Simulation summary

tetragonal EuV2PoO8 [I-4m2] by r2SCAN meta-GGA => magnetisation 0.49 T
orthorhombic Sc3Cu2Ga2 [Immm] by r2SCAN meta-GGA => magnetisation 0.049 T, spin polarisation at Fermi level 24 %
orthorhombic Ce(HSeO3)(SeO3) [Pca21] by r²SCAN+rVV10 => magnetisation 0.042 T
monoclinic Na2CrV2Se6 [C2/m] by r2SCAN meta-GGA => magnetisation 0.29 T, spin polarisation at Fermi level 95 %
KTl2ReBr8 [P2/m] by r²SCAN+rVV10 => magnetisation 0.059 T, spin polarisation at Fermi level 98 %
monoclinic Fe4O(PO4)2 [P21/c] by r²SCAN+U => magnetisation 0.55 T
tetragonal Ni4Rh3 [I4/mmm] by r2SCAN meta-GGA => magnetisation 0.82 T, spin polarisation at Fermi level -48 %
orthorhombic CaLaTi2O6 [Pmn21] by r2SCAN meta-GGA => magnetisation 0.092 T, spin polarisation at Fermi level 54 %
monoclinic Rb3Sr2PuO6 [C2/m] by r²SCAN+U => magnetisation 0.16 T